We ran r²SCAN+rVV10 on Na₂Cu₂TiTe₄ (C2/m, monoclinic) and found that its magnetic moment per atom is 0.00 μB per atom. We ran r²SCAN+rVV10 on C₈H₁₀N₄O₂ (P2₁/c, monoclinic) and found that its V_zz(O) is 20.3 ×10²¹ V/m², its O quadrupolar asymmetry parameter η_Q is 0.82, its absolute value of eQV_zz/h at the oxygen nucleus is 12.6 MHz and its highest zero-field quadrupole resonance frequency of the O nuclei is 3.42 MHz. When Ba₃GeO₄ (Pmn2₁, orthorhombic) is calculated with MPB, on r²SCAN with the gap of HSE06, the lower wavelength bound of a waveguide's anomalous-dispersion regime is 901 nm. We ran r²SCAN+rVV10 on the BaGdO₂(10-11) surface (R-3m, rhombohedral) and found that its specific surface energy is 0.86 J m-2. We ran r²SCAN on Fe₆CoPt (R-3m, rhombohedral) and found that its interband imaginary permittivity ε″ at 0.5 eV is 61, its interband imaginary permittivity ε″ at 0.75 eV is 56, its interband imaginary permittivity ε″ at 1 eV is 34, its interband imaginary permittivity ε″ at 1.25 eV is 30, its interband imaginary permittivity ε″ at 1.5 eV is 24 and its interband imaginary permittivity ε″ at 2 eV is 20. We ran r²SCAN+U on CoFeF₄ (P2₁/c, monoclinic) and found that its rigidity modulus is 34.3 GPa, its E is 93.6 GPa, its negative ratio of transverse to axial strain is 0.36, its crystallographic density D_x is 4.42 g/cm3, its B is 112 GPa and its A^U is 3.0. We ran r²SCAN on La2Ir3AuSb4 (P-4m2) and found that its bare intraband plasma frequency ħω_p is 3.85 eV, its minimum unscreened ħω_p over polarizations is 2.59 eV, its first (lowest) plasmon energy is 15.39 eV, its solar absorptance α_s (opaque) is 49 %, its T_vis of a 10 nm film is 33 % and its width of the hyperbolic region is 0.00 eV. When cubic ZrC ((110) biaxial strain, ε = +1.5%) is calculated with GGA-PBEsol, the min. optical phonon freq. at Γ (imag. as negative) is 398.2 cm^-1. When vacancy-mediated oxygen self-diffusion in ilmenite NiTiO₃ (ion charge: -2, path: the easiest that leads in all three directions) is calculated with r²SCAN+U on a learned potential's paths, the activation energy for migration in all three dimensions is 1.30 eV. When AgAl(SeO4)2 (C2/m) is calculated with r²SCAN (remark: has imaginary modes), the most negative phonon frequency is -20 cm^-1, the highest lattice vibrational frequency is 987 cm^-1 and the frequency of the uppermost LO branch as q → 0 is 987 cm^-1. We ran GGA-PBEsol on TiNbC₂ (P-6m2, hexagonal) and found that its ρ(300 K) is 15.5 μΩ cm. When NaCuC2 (P4/mmm) is calculated with DFT-LDA, the average volume per atom is 15.9 Å³ per atom. When K2PdF5 (P4/mmm) is calculated with r²SCAN, the m_h* (ab plane) is 27 m0 and the hole effective mass along the c axis is 0.16 m0. We ran PBEsol+DMFT at 600 K with a fixed double counting, paramagnetic on Ti₅TaC₆ (C2/m, monoclinic) and found that its DMFT spectral gap in the paramagnetic state is 0.0 eV, its DFT+DMFT mass enhancement factor is 1.06, its linear specific-heat coefficient γ (DMFT, per f.u.) is 6.0 mJ/(mol K²), its maximum instantaneous local moment along a single axis (DMFT) is 1.49 μB and its max. long-lived local moment m_z (DMFT, PM phase) is 0.06 μB. When Pt₂CuGe (Cmcm, orthorhombic) is calculated with r²SCAN, the width of the hyperbolic region is 0.00 eV and the mean imaginary dielectric constant ε₂ due to interband transitions at wavelengths of 800 to 2500 nm is 30. We ran r²SCAN on NbNi₆Sb (Pmm2, orthorhombic) and found that its Fermi-level density of states is 0.68 per eV per atom. We ran r²SCAN+rVV10 on Im-3m Na(100) on Fm-3m CoO(100) (remark: this method failed a lab check: work of separation) and found that its separation work is 0.675 J m-2. When CrNiIrPt (Pmmm, orthorhombic) is calculated with HISS (remark: doubtful), the min. optical phonon freq. at Γ (imag. as negative) is 134.1 cm^-1. When RbI₂Br (Pnma, orthorhombic) is calculated with r²SCAN+rVV10, the average Bader charge of Rb is 0.85 e, the average Bader charge of I is -0.12 e and the average Bader charge of Br is -0.60 e. When γ-Na₂MoO₄ is calculated with HSE, the calculated E_g (direct) is 5.69 eV and the calculated E_g (with SOC) is 5.66 eV. Experiment gives Na2MoO4 (Fd-3m) an optical gap of 4.57 eV (absorption edge from [F(R)hv]^2 plot, UV-Vis diffuse reflectance). When A15 Mo₃Al (Pm-3n, cubic) is calculated with DFT-LDA, the average volume per atom is 14.6 Å³ per atom. When C4SBr4 (Pc) is calculated with r²SCAN+rVV10, the shortest C–C distance is 1.37 Å, the C–S nearest-neighbor distance is 1.72 Å and the C–Br nearest-neighbor distance is 1.86 Å. We ran a model fitted to full electron-phonon transport (PBEsol, on bands fitted to HSE06's, with spin-orbit coupling) on Ca₂CdP₂ (Cmc2₁, orthorhombic) (remark: not converged) and found that its peak directionally averaged thermoelectric power factor for holes, predicted by a model fit to full matrix elements is 5.2 μW/(cm K²). We ran r²SCAN on Hf₃Ni₄Ge₄ (Immm, orthorhombic) and found that its interband imaginary permittivity ε″ at 3 eV is 15 and its interband imaginary permittivity ε″ at 5 eV is 12.